DFT results

Calculations on Ni14GeSb (space group P4/mmm) with r2SCAN yield a net magnetic moment of 0.00 μB per atom.
Calculations on RbCo3O6 (space group C2/m, monoclinic) (biaxial ε∥ = -2%, (010) plane) with PBEsol yield a net magnetic moment of 0.20 μB per atom.
In the lab, MnNi3 (Cu3Au(L1_2) type, ordered, Pm-3m) shows a saturation moment per atom of 1.1 μB (extrapolated to 0 K, highest reported value). With r2SCAN, we obtain for MnNi3 (space group Cmmm, orthorhombic) a net magnetic moment of 1.43 μB per atom.
With r2SCAN, we obtain for TiInB (space group Cmcm, orthorhombic) a net magnetic moment of 0.00 μB per atom.